First-principles data

trigonal Rb<sub>2</sub>Ge<sub>4</sub>O<sub>7</sub> (P-3m1) / r²SCAN / elastic constant (C11): 151 GPa / elastic constant (C12): 54.8 GPa / elastic constant (C13): 22.2 GPa / elastic constant (C33): 61.1 GPa / elastic constant (C44): 17.6 GPa / elastic constant (C14): -1.8 GPa